| Compound | Symmetry | Case | Theory | Result |
|---|---|---|---|---|
| monoclinic Ba2Bi2O5(011)/cubic ScN(100) interface | - | - | r2SCAN+rVV10 with HSE06 band edges | valence band lineup (Ba2Bi2O5 measured from ScN) -1.63 eV; conduction band lineup (Ba2Bi2O5 measured from ScN) 0.18 eV |
| SeO2 | C2/c, monoclinic | - | rVV10 | min. optical phonon freq. at Γ (imag. as negative) 86.89 1/cm |
| CuHg2AlTe4 | Pmn21 | -2% uniaxial strain along [100] | GW (G0W0 from HSE06) | calculated Eg 0.87 eV |
| SrNi3Rh4O12 | Im-3 | - | r2SCAN+U | magnetic moment on the nickel atom 1.47 μ_B; magnetic moment on the rhodium atom -0.36 μ_B; magnetic moment on the oxygen atom -0.09 μ_B |